crystal; space group; case; theory; remark; result
tetragonal NbRh₂Al₃; No. 123; under biaxial strain of -2% in the (001) plane; HSE06; -; computed bandgap energy 0.00 eV
cubic HfPdNiGa; No. 216; lattice parameters set to TiPdNiGa values; rSCAN; -; "electronic density of states near the Fermi level (within about 0.2 eV) 0.575 states/eV per atom; mean Fermi velocity ⟨vF⟩ 4.142 10⁵ m/s; largest on-site spin moment 0.000 Bohr magnetons"
monoclinic C₆H₈N₂O₄; No. 14; -; r2SCAN+rVV10; -; "effective electron mass at 2° to the a direction 3.5 m_e; electron effective mass me* along the b direction 10 m_e; effective electron mass at 2° to the ab-plane normal 29 m_e"
monoclinic NaZn₃(H₂AsO₄)(AsO₄)₂; No. 15; -; r2SCAN; -; "per-atom electron population of the occupied Zn(3d) states 9.9; centre of gravity of the occupied Zn 3d states with respect to the top of the valence band -3.88 eV; per-atom electron population of the occupied H(1s) states 0.4; centre of gravity of the occupied H 1s states with respect to the top of the valence band -7.48 eV; per-atom electron population of the occupied As(4s) states 0.5; centre of gravity of the occupied As 4s states with respect to the top of the valence band -8.96 eV"
tetragonal V₂Pt₃Zn; No. 123; -; LDA; -; formation enthalpy -0.58 eV per atom
La8SnSb3Te4; R-3m; -; r2SCAN+rVV10; -; "lightness (L*) 64; CIELAB a* (+ red, − green) -3; color parameter b* 1; CIELAB chroma C* 3"
Tl2ThCl6; P21/c; -; r2SCAN+rVV10; -; "valence-band hole effective mass at an angle of 3° to the reciprocal axis c* 0.92 m_e; hole band mass in a direction inclined at 3° to [100] 2.3 m_e; hole effective mass along [010] 9.9 m_e"
monoclinic CaY₄S₄; No. 12; -; r2SCAN; -; "dNN(Y–S) 2.73 Å; dNN(Ca–S) 2.74 Å"
trigonal Ba₂(BO₃)Br; No. 164; missing bromine atom (v_Br); DD-RSH-CAM; further charges may be stable; "trap level Et − Ev (+1/0) 4.71 eV; donor ionization energy (+1/0) 2.17 eV; acceptor ionization energy (0/-1) 5.86 eV; trap depth Ec − Et (0/-1) 1.02 eV"
La2TiO5; Pnma; -; HSE06+D3; -; computed bandgap energy 5.23 eV
orthorhombic TlAlCl₄; No. 62; electron carriers; r2SCAN + SOC; -; "thermoelectric power (TEP) at 900 K with doping of 1e+18 per cubic centimetre -754 μV K⁻¹; thermoelectric power (TEP) at 900 K with doping of 1e+19 per cubic centimetre -556 μV K⁻¹; thermoelectric power (TEP) at 900 K with doping of 1e+20 per cubic centimetre -357 μV K⁻¹; thermoelectric power (TEP) at 900 K with doping of 1e+21 per cubic centimetre -151 μV K⁻¹"
monoclinic Y₄SnSbSe₂; No. 10; -; vdW-DF2; -; electronic density of states near the Fermi level (within about 0.4 eV) 0.333 states/eV per atom
rhombohedral MgZnTe₂; No. 160; -; r2SCAN+rVV10; -; formation enthalpy -0.76 eV per atom
Ca4Te2SeS; P2/m; holes; r2SCAN + SOC; -; "thermoelectric power (TEP) at 300 K with doping of 1e+18 per cubic centimetre 392 μV K⁻¹; thermoelectric power (TEP) at 300 K with doping of 1e+19 per cubic centimetre 204 μV K⁻¹; thermoelectric power (TEP) at 300 K with doping of 1e+20 per cubic centimetre 71 μV K⁻¹; thermoelectric power (TEP) at 300 K with doping of 1e+21 per cubic centimetre 31 μV K⁻¹"
HfZrO₄; No. 7; defect pair of a lanthanum substitutional on zirconium and a missing oxygen atom (La_Zr–v_O), modeled as an ordered alloy; r2SCAN; -; "metastable trap level Et − Ev (-1/-2) 4.39 eV; metastable trap level Et − Ev (-2/-3) 4.38 eV"
tetragonal MgTe; No. 129; -; r2SCAN+rVV10; -; "effective mass of holes in the a–b plane 0.89 m_e; effective mass of holes in the c direction 0.41 m_e"
tetragonal GdCoAl₄Si₂; No. 123; -; r2SCAN; -; "gadolinium electric field gradient (Vzz) 8.40 ×10²¹ V/m²; (Vxx − Vyy)/Vzz at the Gd site 0.02; magnitude of CQ(Gd) 258 MHz; highest NQR transition frequency for Gd 129 MHz; cobalt electric field gradient (Vzz) 2.20 ×10²¹ V/m²; (Vxx − Vyy)/Vzz at the Co site 0.03"
monoclinic C₆H₈KNO₄; No. 15; -; r2SCAN+rVV10; -; "electron effective mass parallel to the layers 9.2 m_e; electron DOS effective mass 14 m_e; effective density of states in the conduction band at 300 K 1.3e+21 cm⁻³; CB1–CB2 separation 0.00 eV; hole effective mass mh* 41 m_e; intralayer hole effective mass 36 m_e"
In8Te3Se4S; P3m1; Bi substituting for Se (site 3 of 4), 1 in 12; SCAN+rVV10; doubtful: it includes the strain energy of another functional's geometry; energy of substitution 1.93 eV
orthorhombic Rb₂VO₃; No. 63; -; r2SCAN+U; -; formation enthalpy -2.25 eV per atom
scheelite ScVO₄; -; positive charge carriers (holes); r2SCAN + SOC; -; "(PF/τ)_max (300 K) 22 ×10¹⁰ W/(m K² s); (PF/τ)_max (600 K) 39 ×10¹⁰ W/(m K² s); (PF/τ)_max (900 K) 45 ×10¹⁰ W/(m K² s)"
ZrTiCN; R3m; -; r2SCAN; -; "per-atom electron population of the occupied N(2p) states 4.2; centroid of the occupied N 2p PDOS (EF = 0) -4.84 eV"
MgNbOsGa; F-43m; -; HSE06; -; computed bandgap energy 0.96 eV
a-Zr₀.₅Bi₀.₃₇Ti₀.₁₃O₁.₈₁₅; -; -; r2SCAN with HSE06's shift; a learned potential made the glass; "computed Tauc band gap 3.83 eV; optical constant n at 633 nm 2.309"